crystal, space group, functional, spectral width of the hyperbolic regime [eV], mean interband ε″ (800–2500 nm)
Au3RhSc4, "Pmmm, no. 47", DFT (r2SCAN), 0.00, 15
Ag3Pd2Sc3, "P-62m, no. 189", DFT (r2SCAN), 0.00, 35
CCaIrRh2, "P4/mmm, no. 123", DFT (r2SCAN), 0.00, 23
Sr2PdCu3As4, P-4m2, DFT (r2SCAN), 0.00, 31
Gd, "Cmme, no. 67", DFT (r2SCAN), 0.00, 37
RhPd2Bi4, C2/m, DFT (r2SCAN), 0.00, 56
GaPdSn3, "C2/m, no. 12", DFT (r2SCAN), 0.00, 73
PSi3Te4Y8, "R-3m, no. 166", r2SCAN+rVV10, 0.00, 5.8
Ga2Ir2LaSc, "P-3m1, no. 164", DFT (r2SCAN), 0.00, 31
Cu5Sc, "P6/mmm, no. 191", DFT (r2SCAN), 0.00, 40
Pd5PtSn2, "Pbam, no. 55", DFT (r2SCAN), 0.00, 47
PtSbSr, "P-6m2, no. 187", r2SCAN+rVV10, 0.43, 12
AlCu3, "I4/mmm, no. 139", DFT (r2SCAN), 0.00, 13
Au5Ba2Ga4, "Fmmm, no. 69", DFT (r2SCAN), 0.00, 37
ordered Mg0.5Zn2.5Pt, "Immm, no. 71", DFT (r2SCAN), 0.00, 42
Ag2Y, "Imma, no. 74", DFT (r2SCAN), 0.00, 44
La3Pt2Zn4, "C2/m, no. 12", DFT (r2SCAN), 0.00, 48
Ga3IrSr, "Cmcm, no. 63", DFT (r2SCAN), 0.00, 32
O5PTe, "Pnma, no. 62", DFT (r2SCAN), 1.88, 1.4
AsNi2Pd, "Cmcm, no. 63", DFT (r2SCAN), 0.00, 37
Al3Zn7, "C2/m, no. 12", DFT (r2SCAN), 0.00, 19
Nb3Ru, "P4/mmm, no. 123", DFT (r2SCAN), 0.00, 56
CaIn2Sb, "I-4m2, no. 119", r2SCAN+rVV10, 0.00, 57
Au3Ca3Mg2, "P63/mcm, no. 193", DFT (r2SCAN), 0.00, 35
MgIn, P4/mmm, DFT (r2SCAN), 0.10, 16
NO5Sr2Ta2, "P4/mmm, no. 123", DFT (r2SCAN), 0.15, 0.16
ScHf2Pd9, P4/mmm, DFT (r2SCAN), 0.00, 4.4
BaSc4In5, P4/mmm, DFT (r2SCAN), 0.00, 35
AlPdTi2, "Cmmm, no. 65", DFT (r2SCAN), 0.00, 42
Pd5Sr, "P6/mmm, no. 191", DFT (r2SCAN), 0.00, 36
Ga3SrY, "Cmcm, no. 63", DFT (r2SCAN), 0.00, 24
H2V, "I4/mmm, no. 139", DFT (r2SCAN), 0.00, 5.4